Si(SeO3)2 (space group #84)
functional: HSE06+D3
formation energy: -1.26 eV/atom

Gd2YN3 (space group P-3m1), 155Gd Mössbauer spectrum
functional: r²SCAN
isomer shift against a source in SmPd3 (Gd): 0.42 mm/s
quadrupole coupling (Gd): -0.32 mm/s
field gradient Vzz (Gd): -0.73 ×10²¹ V/m²
field gradient's asymmetry (Gd): 0.00

Gd2MgGe2 (space group #127)
functional: r²SCAN
field gradient Vzz (Gd): -6.18 ×10²¹ V/m²
field gradient's asymmetry (Gd): 0.95
quadrupole coupling size (Gd): 190 MHz
highest NQR line (Gd): 108 MHz
field gradient Vzz (Mg): -0.26 ×10²¹ V/m²
field gradient's asymmetry (Mg): 0.12

Mg4AgAl (space group #97)
functional: r²SCAN
unscreened plasma energy of free electrons: 6.34 eV
least unscreened plasma energy over polarisations: 6.07 eV
lowest plasmon: 11.06 eV
plasmonic quality −ε1/ε2 at 633 nm: 1.5
sunlight absorbed by an opaque piece: 18 %
daylight through a 10 nm film: 21 %

Mn3Ga (space group I4/mmm)
functional: r²SCAN
mean Bader charge (Mn): 0.20 e
mean Bader charge (Ga): -0.61 e

MgNiFe4O8 (space group #12), 300 K
functional: r2SCAN+U
cubic forces at classical thermal displacements percent of harmonic: 17
four phonon percent of heat carrying phonons scattering: 3
tunnelling percent of conductivity: 2

HgCd2Te3 (space group #9), 300 K
functional: r2SCAN+rVV10
median free path (heat carriers): 37 nm
median speed (heat carriers): 1.4 km/s
median lifetime (heat carriers): 26 ps

SrPtGe2 (space group Cmcm)
functional: r²SCAN
mean Bader basin volume (Sr): 18.7 Å³
mean Bader basin volume (Pt): 25.1 Å³
mean Bader basin volume (Ge): 21.6 Å³

Mg4VO5 (space group R-3m)
functional: r2SCAN+U
density: 4.01 g/cm³
energy above competing phases: 0 meV/atom

Ga4SnSb2Se (space group #121)
functional: Boltzmann equation in r2SCAN+rVV10
share of the lattice thermal conductivity that is tunnelling between modes at 300 K by the Boltzmann equation in r2SCAN: 0.88 %
ratio of the best direction's lattice thermal conductivity to the worst's at 300 K by the Boltzmann equation in r2SCAN: 1.21
lattice thermal conductivity in its worst direction at 300 K by the Boltzmann equation in r2SCAN: 9.62 W/(m K)
mean width of the phonons, as a share of their frequency, at 300 K by the Boltzmann equation in r2SCAN: 0.77 %
mean lattice thermal conductivity at 300 K by the Boltzmann equation in r2SCAN: 10.98 W/(m K)

La2MgSn8 (space group P4/mmm)
functional: r²SCAN
states at the Fermi level: 0.50 per eV per atom

CsYbInTe3 (space group Cmcm)
functional: r2SCAN+rVV10
band centre from the Fermi level (filled shells, In 5s): -7.24 eV
electrons per atom (filled shells, In 5p): 1.8
electrons per atom (filled shells, Te 5s): 1.7
band centre from the Fermi level (filled shells, Te 5s): -11.79 eV
electrons per atom (filled shells, Te 5p): 4.6
band centre from the Fermi level (filled shells, Te 5p): -3.16 eV